Computed values

Within r²SCAN, ZrTa₂Ru₂ (Cmcm) is found to have a Zr 4d electron count per atom (filled states) of 3.0, an occupied Zr 4d band centre relative to E_F of -3.05 eV, a Ta 5d electron count per atom (filled states) of 3.9, an occupied Ta 5d band centre relative to E_F of -2.95 eV, a Ru 4d electron count per atom (filled states) of 7.3 and an occupied Ru 4d band centre relative to E_F of -3.40 eV.
Within r²SCAN, Ac₃Ru₂O₁₀ (C2/m) is found to have an Ac 6d electron count per atom (filled states) of 1.0, an occupied Ac 6d band centre relative to E_F of -3.19 eV, an Ac 5f electron count per atom (filled states) of 0.4, an occupied Ac 5f band centre relative to E_F of -2.64 eV, a Ru 4d electron count per atom (filled states) of 5.5 and an occupied Ru 4d band centre relative to E_F of -4.66 eV.
Within r²SCAN+rVV10, Pb₂YInS₅ (Cmc2₁) is found to have a Pb 6s electron count per atom (filled states) of 1.9, an occupied Pb 6s band centre relative to the VBM of -6.71 eV, a Pb 6p electron count per atom (filled states) of 1.4, an Y 4d electron count per atom (filled states) of 1.7, an In 5s electron count per atom (filled states) of 0.9 and an occupied In 5s band centre relative to the VBM of -6.43 eV.
Within r²SCAN, Nb5Ga2Sn (Fmmm) is found to have a Nb 4d electron count per atom (filled states) of 4.3, an occupied Nb 4d band centre relative to E_F of -1.99 eV, a Ga 4s electron count per atom (filled states) of 1.0, an occupied Ga 4s band centre relative to E_F of -7.07 eV, a Ga 4p electron count per atom (filled states) of 2.3 and an occupied Ga 4p band centre relative to E_F of -2.80 eV.
Sr2Rh9B6 (P6/mmm) was studied in r²SCAN, where its Rh 4d electron count per atom (filled states) equals 8.3, its occupied Rh 4d band centre relative to E_F equals -2.74 eV, its B 2p electron count per atom (filled states) equals 2.4 and its occupied B 2p band centre relative to E_F equals -4.05 eV.
ZnVF₆ (P1̄) was studied in r²SCAN+U, where its Zn 3d electron count per atom (filled states) equals 9.9, its occupied Zn 3d band centre relative to the VBM equals -4.27 eV, its V 3d electron count per atom (filled states) equals 2.7, its occupied V 3d band centre relative to the VBM equals -4.06 eV, its F 2p electron count per atom (filled states) equals 5.6 and its occupied F 2p band centre relative to the VBM equals -4.19 eV.
BiCu3Co4O12 (Im-3) was studied in r²SCAN+U, where its Bi 6s electron count per atom (filled states) equals 1.9, its occupied Bi 6s band centre relative to the VBM equals -8.02 eV, its Bi 6p electron count per atom (filled states) equals 1.2, its occupied Bi 6p band centre relative to the VBM equals -4.21 eV, its Cu 3d electron count per atom (filled states) equals 9.1 and its occupied Cu 3d band centre relative to the VBM equals -4.22 eV.
Within r²SCAN+rVV10, Rb4U3PuSe8 (R-3m) is found to have a Pu 5f electron count per atom (filled states) of 5.4, an occupied Pu 5f band centre relative to E_F of -1.14 eV, a Se 4p electron count per atom (filled states) of 4.7 and an occupied Se 4p band centre relative to E_F of -3.43 eV.
Within r²SCAN, SrPt₆B₂ (P6/mmm) is found to have a Pt 5d electron count per atom (filled states) of 9.0, an occupied Pt 5d band centre relative to E_F of -3.39 eV, a B 2p electron count per atom (filled states) of 2.5 and an occupied B 2p band centre relative to E_F of -5.26 eV.
C5H12CdCl3N (Cc) was studied in r²SCAN+rVV10, where its C 2p electron count per atom (filled states) equals 3.1, its occupied C 2p band centre relative to the VBM equals -3.41 eV, its Cl 3p electron count per atom (filled states) equals 5.7 and its occupied Cl 3p band centre relative to the VBM equals -1.04 eV.
Within r²SCAN, ThVO₄Br (C2/m) is found to have a Th 6d electron count per atom (filled states) of 1.4, an occupied Th 6d band centre relative to the VBM of -3.98 eV, a Th 5f electron count per atom (filled states) of 0.6, an occupied Th 5f band centre relative to the VBM of -2.96 eV, a V 3d electron count per atom (filled states) of 2.9 and an occupied V 3d band centre relative to the VBM of -4.48 eV.
Cs4LaAc3Se8 (R-3m) was studied in r²SCAN+rVV10, where its Cs 5p electron count per atom (filled states) equals 6.0, its occupied Cs 5p band centre relative to the VBM equals -7.69 eV, its La 5d electron count per atom (filled states) equals 1.7, its La 4f electron count per atom (filled states) equals 0.2, its occupied La 4f band centre relative to the VBM equals -0.45 eV and its Ac 6d electron count per atom (filled states) equals 1.8.
LaMg₂Ga₆ (Immm) was studied in r²SCAN, where its Ga 4p electron count per atom (filled states) equals 2.4 and its occupied Ga 4p band centre relative to E_F equals -3.11 eV.
Within r²SCAN, Sc₂RhPtGa₄ (Amm2) is found to have a Ga 4s electron count per atom (filled states) of 1.1, an occupied Ga 4s band centre relative to E_F of -6.95 eV, a Ga 4p electron count per atom (filled states) of 2.3 and an occupied Ga 4p band centre relative to E_F of -3.31 eV.
Cs₂PO₃F (Pnma) was studied in r²SCAN, where its F 2p electron count per atom (filled states) equals 5.6 and its occupied F 2p band centre relative to the VBM equals -5.24 eV.
Within r²SCAN, Nb₂Ni₃Ru₃ (Pmmm) is found to have a Nb 4d electron count per atom (filled states) of 4.2, an occupied Nb 4d band centre relative to E_F of -3.21 eV, a Ni 3d electron count per atom (filled states) of 8.8, an occupied Ni 3d band centre relative to E_F of -2.15 eV, a Ru 4d electron count per atom (filled states) of 7.3 and an occupied Ru 4d band centre relative to E_F of -2.84 eV.
Within r²SCAN, Ir₄Zn₃Ga (I4/mmm) is found to have an Ir 5d electron count per atom (filled states) of 8.3, an occupied Ir 5d band centre relative to E_F of -2.43 eV, a Zn 3d electron count per atom (filled states) of 9.9, an occupied Zn 3d band centre relative to E_F of -6.90 eV, a Ga 4s electron count per atom (filled states) of 1.2 and an occupied Ga 4s band centre relative to E_F of -7.73 eV.
Cu₂ZnGa (Fm3̄m) was studied in r²SCAN, where its Ga 4p electron count per atom (filled states) equals 3.2 and its occupied Ga 4p band centre relative to E_F equals -4.19 eV.
Cs₉GaO₄ (I4/mcm) was studied in r²SCAN+rVV10, where its Cs 5p electron count per atom (filled states) equals 5.9, its occupied Cs 5p band centre relative to E_F equals -10.56 eV, its Ga 4s electron count per atom (filled states) equals 0.5, its occupied Ga 4s band centre relative to E_F equals -6.22 eV, its Ga 4p electron count per atom (filled states) equals 0.8 and its occupied Ga 4p band centre relative to E_F equals -4.18 eV.
C₁₂H₁₅F₃N₄O₂Sn (P1̄) was studied in r²SCAN+rVV10, where its O 2p electron count per atom (filled states) equals 4.7, its occupied O 2p band centre relative to the VBM equals -3.26 eV, its N 2p electron count per atom (filled states) equals 3.2, its occupied N 2p band centre relative to the VBM equals -5.09 eV, its H 1s electron count per atom (filled states) equals 0.7 and its occupied H 1s band centre relative to the VBM equals -4.66 eV.
CeFe₄Al₈ (I4/mmm) was studied in r²SCAN, where its Ce 5d electron count per atom (filled states) equals 2.9, its occupied Ce 5d band centre relative to E_F equals -2.64 eV, its Ce 4f electron count per atom (filled states) equals 1.0, its occupied Ce 4f band centre relative to E_F equals -0.60 eV, its Fe 3d electron count per atom (filled states) equals 6.9 and its occupied Fe 3d band centre relative to E_F equals -2.19 eV.
Within r²SCAN, cubic YOF (F4̄3m) is found to have an Y 4d electron count per atom (filled states) of 1.1, an occupied Y 4d band centre relative to the VBM of -2.17 eV, an O 2p electron count per atom (filled states) of 5.0, an occupied O 2p band centre relative to the VBM of -0.39 eV, a F 2p electron count per atom (filled states) of 5.5 and an occupied F 2p band centre relative to the VBM of -4.27 eV.
La₁₂Rh₂Ir₅ (C2/m) was studied in r²SCAN, where its La 5d electron count per atom (filled states) equals 2.1, its occupied La 5d band centre relative to E_F equals -2.11 eV, its La 4f electron count per atom (filled states) equals 0.2, its occupied La 4f band centre relative to E_F equals -2.17 eV, its Rh 4d electron count per atom (filled states) equals 8.3 and its occupied Rh 4d band centre relative to E_F equals -2.64 eV.
Within r²SCAN+U, CeY₂PuO₈ (Pmmm) is found to have a Pu 6d electron count per atom (filled states) of 1.4, an occupied Pu 6d band centre relative to the VBM of -3.79 eV, a Pu 5f electron count per atom (filled states) of 4.6, an occupied Pu 5f band centre relative to the VBM of -1.96 eV, an O 2p electron count per atom (filled states) of 4.7 and an occupied O 2p band centre relative to the VBM of -2.24 eV.
AuSbO₄ (Cmmm) was studied in r²SCAN+rVV10, where its O 2p electron count per atom (filled states) equals 5.0 and its occupied O 2p band centre relative to the VBM equals -3.24 eV.
Ti2Co2Sn (R-3m) was studied in r²SCAN, where its Sn 5p electron count per atom (filled states) equals 3.3 and its occupied Sn 5p band centre relative to E_F equals -4.15 eV.
Within r²SCAN+rVV10, RbAuUSe₃ (Cmcm) is found to have a Rb 4p electron count per atom (filled states) of 6.0, an occupied Rb 4p band centre relative to the VBM of -11.22 eV, an Au 5d electron count per atom (filled states) of 9.6, an occupied Au 5d band centre relative to the VBM of -4.19 eV, a U 6d electron count per atom (filled states) of 2.4 and a U 5f electron count per atom (filled states) of 2.9.
SrZnSn₃ (I4mm) was studied in r²SCAN, where its Zn 3d electron count per atom (filled states) equals 10, its occupied Zn 3d band centre relative to E_F equals -7.82 eV, its Sn 5s electron count per atom (filled states) equals 1.6, its occupied Sn 5s band centre relative to E_F equals -7.29 eV, its Sn 5p electron count per atom (filled states) equals 3.1 and its occupied Sn 5p band centre relative to E_F equals -3.00 eV.
Nb₆Sn₅ (Immm) was studied in r²SCAN, where its Nb 4d electron count per atom (filled states) equals 4.3, its occupied Nb 4d band centre relative to E_F equals -2.22 eV, its Sn 5s electron count per atom (filled states) equals 1.3, its occupied Sn 5s band centre relative to E_F equals -8.09 eV, its Sn 5p electron count per atom (filled states) equals 2.7 and its occupied Sn 5p band centre relative to E_F equals -3.26 eV.
Rb (I4/mmm) was studied in r²SCAN, where its Rb 4p electron count per atom (filled states) equals 6.0 and its occupied Rb 4p band centre relative to E_F equals -13.67 eV.
Within r²SCAN+rVV10, C₈H₁₀CuNS (R3) is found to have a N 2p electron count per atom (filled states) of 3.2, an occupied N 2p band centre relative to the VBM of -5.96 eV, a H 1s electron count per atom (filled states) of 0.6, an occupied H 1s band centre relative to the VBM of -6.61 eV, a Cu 3d electron count per atom (filled states) of 9.8 and an occupied Cu 3d band centre relative to the VBM of -1.62 eV.
Within r²SCAN, rhombohedral BaBiO3 (R-3) is found to have a Ba 5p electron count per atom (filled states) of 5.9, an occupied Ba 5p band centre relative to the VBM of -11.96 eV, a Bi 6s electron count per atom (filled states) of 1.4, an occupied Bi 6s band centre relative to the VBM of -8.94 eV, a Bi 6p electron count per atom (filled states) of 1.2 and an occupied Bi 6p band centre relative to the VBM of -4.73 eV.